Pd3ZnAl2 in P4/mmm; r2SCAN; energy above hull: 15 meV/atom; cohesive energy: 4.29 eV/atom; states at Fermi level: 0.33 per eV per atom; unenhanced Sommerfeld coefficient: 4.62 mJ/(mol K²); density: 8.60 g/cm³
V3Mo3Ge2 in R32; r2SCAN; energy above hull: 0.0 meV/atom; cohesive energy: 5.19 eV/atom; states at Fermi level: 0.39 per eV per atom; unenhanced Sommerfeld coefficient: 7.44 mJ/(mol K²); density: 8.64 g/cm³
Rh3Ga (111) in Pm-3m, 13.1 Å slab; PBEsol+DMFT; electronic heat capacity coefficient γ: 14.120 mJ/(mol K²)
LaSc4Ag5 in P4/mmm; r2SCAN; energy above hull: 10 meV/atom; cohesive energy: 3.70 eV/atom; states at Fermi level: 0.71 per eV per atom; unenhanced Sommerfeld coefficient: 16.7 mJ/(mol K²); density: 6.72 g/cm³
LaRh2Ga3 in Cmcm; r2SCAN; energy above hull: 12 meV/atom; cohesive energy: 4.72 eV/atom; states at Fermi level: 0.48 per eV per atom; unenhanced Sommerfeld coefficient: 6.72 mJ/(mol K²); density: 8.42 g/cm³
Tl2AgCuF8 in P-1; r2SCAN+U; energy above hull: 74 meV/atom; states at Fermi level: 0.11 per eV per atom; unenhanced Sommerfeld coefficient: 3.0 mJ/(mol K²); density: 7.09 g/cm³; formation energy with spin-orbit coupling: -1.762 eV/atom
YSc2Te in Cmcm; r2SCAN+rVV10; energy above hull: 39 meV/atom; cohesive energy: 4.57 eV/atom; states at Fermi level: 0.77 per eV per atom; unenhanced Sommerfeld coefficient: 7.24 mJ/(mol K²); density: 5.02 g/cm³; formation energy with spin-orbit coupling: -0.748 eV/atom
CsCl-type ThSe; r2SCAN; energy above hull: 172 meV/atom; cohesive energy: 5.79 eV/atom; states at Fermi level: 0.41 per eV per atom; unenhanced Sommerfeld coefficient: 1.94 mJ/(mol K²); density: 10.5 g/cm³; formation energy with spin-orbit coupling: -1.545 eV/atom; vs experiment: ThSe (NaCl type, Fm-3m): density 10.16 g/cm³ (X-ray density, X-ray diffraction)
Hf5Mn4Ru in P4/mmm; PBEsol+DMFT; electronic heat capacity coefficient γ: 41.12 mJ/(mol K²)
Zr5Hg3 in P4/mmm; r2SCAN; energy above hull: 20 meV/atom; cohesive energy: 3.94 eV/atom; states at Fermi level: 0.89 per eV per atom; unenhanced Sommerfeld coefficient: 16.72 mJ/(mol K²); density: 10.01 g/cm³; formation energy with spin-orbit coupling: -0.265 eV/atom
B20 CoSi in P213; r2SCAN; heat capacity at constant pressure at 300 K: 43.2 J/(mol K); specific heat at 300 K: 0.496 J/(g K); electrons part of heat capacity: 0.4 J/(mol K); vs experiment: heat capacity 10.6 cal/(mol K) (293 K)
SrTeO3·H2O in P21/c; r2SCAN+rVV10; isochoric heat capacity (50 K): 32.8 J/(mol K); isochoric heat capacity (100 K): 69.6 J/(mol K); isochoric heat capacity (200 K): 108.8 J/(mol K); isochoric heat capacity (298 K): 131.2 J/(mol K); isochoric heat capacity (600 K): 162.4 J/(mol K); isochoric heat capacity (1000 K): 177.6 J/(mol K)
BaTa2O6 in P63/mcm; r2SCAN, harmonic, at constant volume; harmonic heat capacity at 298 K by r2SCAN: 171.0 J/(mol K)
Ti2ZnN in P63/mmc; r2SCAN; specific heat at 300 K: 0.479 J/(g K); electrons part of heat capacity: 1.6 J/(mol K)
TaNb in Fd-3m; r2SCAN; energy above hull: 10 meV/atom; cohesive energy: 7.19 eV/atom; states at Fermi level: 1.32 per eV per atom; unenhanced Sommerfeld coefficient: 6.24 mJ/(mol K²); density: 12.59 g/cm³; formation energy with spin-orbit coupling: 0.004 eV/atom; vs experiment: Nb0.5Ta0.5 (alloy, Im-3m): Sommerfeld coefficient 6.3 mJ/(mol K²)
Mg4GeSn in R-3m; r2SCAN; lowest optical phonon at the zone centre (negative if imaginary): 75.11 cm⁻¹; mean linear thermal expansion coefficient at 300 K: 15.11 10⁻⁶/K; thermal expansion coefficient across the c axis at 300 K: 15.53 10⁻⁶/K; thermal expansion coefficient along the c axis at 300 K: 14.28 10⁻⁶/K; mean Grüneisen parameter at 300 K: 1.403; heat capacity at constant pressure at 300 K: 142.38 J/(mol K)
TiTaCrRu in P4mm; r2SCAN; energy above hull: 78 meV/atom; cohesive energy: 5.95 eV/atom; states at Fermi level: 0.47 per eV per atom; unenhanced Sommerfeld coefficient: 4.40 mJ/(mol K²); density: 10.74 g/cm³; formation energy with spin-orbit coupling: -0.348 eV/atom
V3Ni4Si4 in Immm; r2SCAN; energy above hull: 54 meV/atom; cohesive energy: 5.20 eV/atom; states at Fermi level: 0.38 per eV per atom; unenhanced Sommerfeld coefficient: 9.9 mJ/(mol K²); density: 6.08 g/cm³
Ag3Sn:Zn,Ga (4 Zn_Ag per 18 Ag sites, 1 Ga_Sn per 6 Sn sites); r2SCAN; volume change on forming from the elements: -4.31 %; heat of formation: 0.0212 eV/atom; energy above competing phases: 0.039 eV/atom
FrKSb3 in Fmmm; r2SCAN+rVV10; energy above hull: 36 meV/atom; states at Fermi level: 0.03 per eV per atom; unenhanced Sommerfeld coefficient: 0.35 mJ/(mol K²); density: 4.77 g/cm³; formation energy with spin-orbit coupling: -0.444 eV/atom
MnCo3Ga4 in P4/mmm; r2SCAN; energy above hull: 39 meV/atom; cohesive energy: 3.78 eV/atom; states at Fermi level: 0.36 per eV per atom; unenhanced Sommerfeld coefficient: 6.80 mJ/(mol K²); density: 8.70 g/cm³
FeGaGe (010) in Fddd, 8.5 Å slab; PBEsol+DMFT; electronic heat capacity coefficient γ: 42.03 mJ/(mol K²)
Pd4Ag in Immm; PBEsol+DMFT; electronic heat capacity coefficient γ: 21.570 mJ/(mol K²)
Mg2CoGe in P63/mmc; r2SCAN; energy above hull: 139 meV/atom; cohesive energy: 3.13 eV/atom; states at Fermi level: 0.27 per eV per atom; unenhanced Sommerfeld coefficient: 2.56 mJ/(mol K²); density: 4.62 g/cm³